DFT results

r2SCAN+rVV10 run on ScSbTe₃ [R3m] finished: volume of the conventional unit cell (hexagonal axes) = 467.6 Å³, number of atoms in the cell = 15
Stillinger-Weber (force field) run on Hg₃STe₂ [P3m1] finished: volume of the conventional unit cell (Z = 1) = 183.1 Å³
mBEEF run on SiP (silicon phosphide) [I4mm] finished: volume of the conventional unit cell (4 atoms) = 61.99 Å³, volume per atom = 15.50 Å³
PBE+D3(BJ) run on ordered MoS₁.₅Se₀.₅ [Pmn2₁] finished: volume of the conventional unit cell (12 atoms) = 214.6 Å³